First-principles data

Ti2Co3Ag2 [#160] | r²SCAN (remark: doubtful: two programs disagree under PBEsol; another spin order may be lower) | total spin moment per formula unit: 4.97 μB
CaFeNiAs2 [#119] | GGA-PBEsol (remark: not the ground state) | total spin moment per formula unit: 1.63 μB
Er4Ni3Si [#25] | r²SCAN (remark: 4f moments left out) | total spin moment per formula unit: 0.00 μB
Gd2Mn2I [#187] | r2SCAN+rVV10 | total spin moment per formula unit: 14.95 μB
MnFe3 [#123] | GGA-PBE (remark: other calculations of this phase find no net moment) | total spin moment per formula unit: 7.05 μB
YGa [#63] | r²SCAN | total spin moment per formula unit: 0.3 μB
Sm2Bi4O9 [#10] | r²SCAN (remark: 4f moments left out) | total spin moment per formula unit: 0.00 μB
Sr4FeBe(CN)4 [C2/m] | r²SCAN | total spin moment per formula unit: 0.00 μB
SrMgGe [#62] | r²SCAN | total spin moment per formula unit: 0.00 μB
Na4MgFe3(PO4)4 [#2] | r2SCAN+U (remark: the magnetic order is undecided) | total spin moment per formula unit: 4.00 μB
RbK2OsO4 [#119] | r²SCAN | total spin moment per formula unit: 0.00 μB
Fe8N [I4/mmm] | OFR2 | total spin moment per formula unit: 18.98 μB
Sr3LaBiCu2HgO10 [#1] | r2SCAN+U | total spin moment per formula unit: 0.00 μB
Y2Co2O5 [P42/m] | PBEsol+SOC (remark: another spin order may be lower) | total spin moment per formula unit: 2.00 μB
NaTa3O7 [#119] | r2SCAN+rVV10 | total spin moment per formula unit: 0.00 μB
MgGa2Sb2Te [#194] | rev-vdW-DF2 | total spin moment per formula unit: 0.00 μB